Computed values

- Ba2OTe (P4/nmm): r2SCAN+rVV10 hole polaron level depth (ε_pol − E_VBM) 0.75 eV, EST (hole) 0.08 eV
- YSc3O6 (P21/m): r2SCAN meta-GGA hole polaron level depth (ε_pol − E_VBM) 1.44 eV, EST (hole) 0.321 eV